- La4AgGaO (Cmcm): DFT-r2SCAN atomic volume 27.6 A^3/atom
- TiMoAu (No. 129), on the lattice of TiNbAu: HISS+SOC D(E) averaged from about 0.2 eV below to about 0.2 eV above E_F 0.380 states/eV per atom
- amorphous Hf54Ta25La21 oxide: r²SCAN+rVV10 (remark: a learned potential made the glass) amorphous limit of thermal conductivity (Cahill–Pohl) at 300 K 0.82 W m⁻¹ K⁻¹, κ_min (Cahill-Pohl, high-T limit) 0.89 W m⁻¹ K⁻¹, longitudinal acoustic velocity 4.45 km/s, transverse sound velocity 2.28 km/s
- CuAu₆Zn₅ (No. 65): DFT-r2SCAN ħω_p (intraband, unscreened) 9.00 eV, minimum unscreened plasma energy over polarizations 8.84 eV, −ε′/ε″ (633 nm) 2.8, opaque-surface solar absorptance α_sol 17 %, visible light transmittance of a 10 nm film 42 %, spectral width of the hyperbolic regime 0.00 eV
- ScNpO₄ (No. 65): DFT-r2SCAN energy separation to the next valence band of the same spin 0.54 eV
- dittmarite-type KMnPO₄·H₂O: r²SCAN+U shifted to the HSE06 gap threshold energy for direct absorption of 1 per micrometer 6.21 eV, calculated energy difference ΔE (absorption onset minus band gap) 1.11 eV, threshold energy for direct absorption of 10 per micrometer 7.47 eV, 589 nm absorption coefficient due to k-conserving transitions 0.00 per μm, ideal solar conversion efficiency of a 0.5 micron thick PV cell without phonon-assisted absorption 0.0 %
- Mo₄WAl (No. 12), +1% biaxial strain in the (001) plane: DFT-PBEsol atomic volume 15.4 A^3/atom
- La₆Ag₂Al (No. 71): DFT-r2SCAN bulk resistivity times mean free path along the axis where the product is largest 31.7 ×10⁻¹⁶ Ω m², spin polarization of the current -5 %
- TlGa₂(BO₃)₃ (No. 15): r²SCAN+rVV10 energy of the next band above the CBM at the same k-point, relative to the CBM 0.87 eV, smallest energy separation to the next band among states near the valence band maximum 0.00 eV, lowest hole effective mass in any crystal direction 1.96 m₀, hole effective mass in the heaviest direction 13.37 m₀, splitting between the spin-up and spin-down valence band maxima 0.00 eV, vertical energy spacing from the valence band edge to the next band below 0.06 eV
- Y₂IrAl₄Ge₂ (No. 139): DFT-r2SCAN heat of formation -0.86 eV atom⁻¹
- HfCo3B (Pm-3m): DFT-r2SCAN interband contribution to ε_2 at 0.5 eV 36, interband contribution to ε_2 at 0.75 eV 37, interband contribution to ε_2 at 1 eV 34, interband contribution to ε_2 at 1.25 eV 27, interband contribution to ε_2 at 1.5 eV 21, interband contribution to ε_2 at 2 eV 19
- Ag2ScAlO4 (P-3m1): DFT-HSE06 calculated direct band gap 3.91 eV, calculated E_g (with SOC) 2.95 eV
- Co2NbS3 (P21/m): r²SCAN+rVV10 exfoliation energy per unit area 22.6 meV Å⁻², E_exf per atom 69 meV per atom, monolayer work function 4.97 eV, layer thickness d (between outermost atomic centres) 3.29 Å, layer strain upon isolation from the bulk -0.2 %
- potassium tetrafluoroaurate(III) (No. 140): GW (G0W0 from r²SCAN) calculated E_gap 6.93 eV
- Ba2Sr3Mg4 (P-3m1): DFT-r2SCAN elastic stiffness C11 34.4 GPa, elastic stiffness C12 11.9 GPa, elastic stiffness C13 6.1 GPa, elastic stiffness C33 32.7 GPa, elastic stiffness C44 6.1 GPa, elastic stiffness C14 4.8 GPa
- NaCu3V4O12 (Im-3): DFT-r2SCAN CIE L* 61, colour parameter a* 3, CIELAB b* 3, chroma C* 4
- InGeTe3 (P-31m), +0.5% biaxial strain in the (0001) plane: r²SCAN+rVV10 strain perpendicular to the (0001) plane -0.419 %
- Ga₂O₃(011̄2) (R3̄c) on top of BaSb₂O₆(101̄1) (P3̄1m): r²SCAN+rVV10 with HSE06 band edges VBM of the film relative to the substrate 0.32 eV, CBM of the film relative to the substrate 0.09 eV
- bismuth copper selenium oxide (No. 129): r²SCAN + spin-orbit coupling (remark: The undoped crystal's own electrons and holes change the coefficient by 10 μV/K or more up to 10¹⁸ per cm³ at 300 K, up to 10²⁰ at 600 K and up to 10²⁰ at 900 K, and the second set's often at heavier doping and lower temperature too. Those values, of which some even have their sign reversed, hang on the gap, and on giving electrons and holes the same relaxation time. r2SCAN usually makes a gap too narrow. HSE06 gives these bands a gap of 0.72 eV) intrinsic electrical conductivity in the a direction divided by the relaxation time at 300 K 0.054 ×10¹⁸ per Ω m s, intrinsic electrical conductivity in the a direction divided by the relaxation time at 600 K 1.3 ×10¹⁸ per Ω m s, intrinsic electrical conductivity in the a direction divided by the relaxation time at 900 K 4.6 ×10¹⁸ per Ω m s, undoped conductivity σ along lattice vector c divided by scattering time τ at 300 K 0.022 ×10¹⁸ per Ω m s, undoped conductivity σ along lattice vector c divided by scattering time τ at 600 K 0.35 ×10¹⁸ per Ω m s, undoped conductivity σ along lattice vector c divided by scattering time τ at 900 K 0.90 ×10¹⁸ per Ω m s
- ThZn2 (P6/mmm): DFT-r2SCAN (remark: has imaginary modes; without LO-TO splitting) highest-frequency Γ mode without LO–TO splitting 190 1/cm
- dipotassium sodium citrate (No. 2), nitrogen-for-oxygen substitution, site 2i at 0.41 0.09 0.2: DD-RSH-CAM (+/0) CTL above the VBM 3.99 eV, donor ionization energy (+/0) 5.31 eV, acceptor ionization energy (0/-) 5.76 eV, (0/-) CTL below the CBM 3.54 eV
- 1:2 ordered perovskite barium magnesium tantalum oxide, (0001) surface, outermost layer a half layer of Mg, subsurface Ba, from the bulk band edges: DFT-HSE06 VBM depth below vacuum 4.78 eV
- Ti₂AuZn₆ (No. 65): DFT-r2SCAN N(E_F) with SOC 0.48 per eV per atom
- Ti₃Al₃Si₂C₄ (No. 164): PET-OMat-S (machine-learned potential) elastic stiffness coefficient c44 26.59 GPa, Poisson's ratio (Voigt–Reuss–Hill average) 0.332
- SrAgTeF (No. 129), (101) surface, outermost layer Sr, subsurface AgF, from the bulk band edges: DFT-r2SCAN VBM depth below vacuum 3.41 eV
- C1b MgAgAs: DFT-r2SCAN density of states at the Fermi level 0.002 per eV per atom
- Cd₃In₃P₃Se₂S (No. 8), at 1 GPa: DFT-HSE06 calculated E_gap 1.50 eV
- magnesium sulphate (No. 63), oxygen monovacancy, site 8g at 0.23 0.46 0.25: r²SCAN with HSE06 band edges (remark: further charges may be stable) (2+/+) CTL above the VBM 0.62 eV, (2+/+) CTL below the CBM 7.17 eV, (+/0) CTL above the VBM 1.87 eV, donor ionization energy (+/0) 5.92 eV
- Sr₄O(SeO₃)Se₂ (No. 6), sulfur-for-oxygen substitution, site 1b at 0.67 0.5 0.33: DFT-HSE06 (2+/0) CTL above the VBM 0.70 eV, (2+/0) CTL below the CBM 2.66 eV
- SiO2 (C2221): DFT-r2SCAN minimum Si–O interatomic distance 1.60 Å
- Ca₃Ga₂Si₃O₁₂ garnet: the Bethe-Salpeter equation (on r²SCAN's bands) lowest singlet exciton binding energy from the Bethe–Salpeter equation 0.549 eV, exciton singlet–triplet splitting 68.2 meV, energy difference ΔE between the first non-dark singlet state and the lowest singlet state 87 meV
- Ti₂VPtN (No. 123), -1.5% biaxial strain in the (110) plane: OFR2 atomic volume 12.7 A^3/atom